## HgSSeZn (space group P3m1, No. 156)
PET-OMAD-S+D3(BJ) (machine-learned potential) results
unit-cell volume: 92.04 Å³
number of atoms in the cell: 4
volume per atom: 23.01 Å³

## BaLa12MoO24Sn2 (space group P-1, No. 2)
DFT-r2SCAN results
unit cell volume: 699.2 Å³
number of formula units Z: 1

## MoS2Se2W (space group P2/m, No. 10)
rev-vdW-DF2 results
unit cell volume: 231.2 Å³
number of atoms in the cell: 12

## O3-CoNaO2 (space group R-3m, No. 166)
DFT-PBE results
volume of the unit cell (hexagonal axes): 116.2 Å³
number of atoms in the cell: 12

## Hf3N4Sc (space group Pm-3m, No. 221)
DFT-r2SCAN results
volume of the conventional unit cell: 91.68 Å³
number of atoms in the cell: 8

## C4Ge3Sn (space group Pm, No. 6)
DFT-PBEsol results
cell volume V (8 atoms): 112.3 Å³

## Al3As2Ga2P3 (space group R3m, No. 160)
LAK results
cell volume (hexagonal axes, 30 atoms): 658.6 Å³

## CoFeGe2 (space group Pm-3m, No. 221)
DFT-r2SCAN results
cell volume V: 194.4 Å³
number of formula units Z: 4

## FH7MgSrZn2 (space group Amm2, No. 38)
PET-MAD-S 1.6+D3(BJ) (machine-learned potential) results
conventional cell volume: 258.4 Å³
number of formula units Z: 2
volume per atom: 10.77 Å³

## inverse Heusler CoMn2Si
DFT-PBEsol results
unit-cell volume (Z = 4): 170.8 Å³

## Mg3O4Zn (space group Pm-3m, No. 221)
DFT (LDA) results
cell volume V (8 atoms): 73.55 Å³

## Au2Cl2O4Sr3 (space group I4/mmm, No. 139)
optB86b-vdW results
unit-cell volume (Z = 2): 392.3 Å³

## GaPdRuZr (space group I-4m2, No. 119)
DFT (LDA) results
unit cell volume (Z = 2): 122.0 Å³
volume per atom: 15.25 Å³

## AlGa3P4 (space group R3m, No. 160)
PET-OMAD-S (machine-learned potential) results
volume of the unit cell (hexagonal axes): 484.7 Å³
number of atoms in the cell: 24

## Rh2TaZn (space group P4/mmm, No. 123)
DFT-PBEsol results
volume of the conventional unit cell (4 atoms): 57.41 Å³

## As2LiNaSe4 (space group Cm, No. 8)
PET-OMAD-S (machine-learned potential) results
unit cell volume (16 atoms): 358.5 Å³

## CrFeAs2 (space group Pmc21)
DFT-PBEsol results
cell volume V (Z = 2): 107.5 Å³
volume per atom: 13.44 Å³

## GeS (space group P212121, No. 19)
DFT-r2SCAN results
cell volume V: 370.9 Å³
number of formula units Z: 8

## Ca2Ga2Ni (space group C2/m, No. 12)
DFT-r2SCAN results
conventional cell volume (20 atoms): 435.0 Å³

## FeTaCSe2 (space group P3m1)
BEEF-vdW results
cell volume V: 83.97 Å³
number of atoms in the cell: 5
volume per atom: 16.79 Å³

## LaO3Y (space group R-3, No. 148)
DFT-r2SCAN results
cell volume V (hexagonal axes, Z = 6): 481.4 Å³

## CrN3TiV (space group P-3m1, No. 164)
DFT-PBEsol results
conventional cell volume: 105.3 Å³
number of atoms in the cell: 12

## C38H40Cl6N6O2S2 (space group P-1, No. 2)
DFT (LDA) results
remark: doubtful: the cell isn't fully relaxed
volume of the unit cell (Z = 1): 922.6 Å³

## NiPTi (space group P21/m, No. 11)
DFT-r2SCAN results
volume of the unit cell (Z = 6): 222.1 Å³
volume per atom: 12.34 Å³

## AuCuSb2Sr4 (space group P4/mmm, No. 123)
vdW-DF3-opt2 results
volume of the unit cell (8 atoms): 235.9 Å³

## Ga3Si10Th8Zn5 (space group Amm2, No. 38)
DFT-r2SCAN results
unit cell volume: 1067 Å³
number of formula units Z: 2
volume per atom: 20.51 Å³

## MgTlY (space group P-62m, No. 189)
DFT-PBE results
cell volume (9 atoms): 231.5 Å³

## KNbO6Sc2 (space group C2/m, No. 12)
DFT-r2SCAN results
volume of the unit cell: 504.1 Å³
number of formula units Z: 4

## CuInS2 (space group Cmmm, No. 65)
DFT-r2SCAN results
unit cell volume (16 atoms): 356.8 Å³

## CsHgNaS2 (space group I-4m2, No. 119)
mBEEF results
unit cell volume (Z = 2): 289.9 Å³
volume per atom: 28.99 Å³

## AsGe2Hg2Sb3 (space group C2, No. 5)
DFT-PBEsol results
cell volume (16 atoms): 471.6 Å³
volume per atom: 29.48 Å³

## As2O2Se (space group I4/mmm, No. 139)
BEEF-vdW results
volume of the unit cell (10 atoms): 150.2 Å³